Compound  Space group  Theory  Result
AgCuIn  R3m  PET-OMAD-S (machine-learned potential)  cell volume V (hexagonal axes, 9 atoms) 152.6 Å³; volume per atom 16.95 Å³
Ge4SSeTe2  R-3m  PBEsol  cell volume V (hexagonal axes) 548.9 Å³; number of atoms in the cell 24; volume per atom 22.87 Å³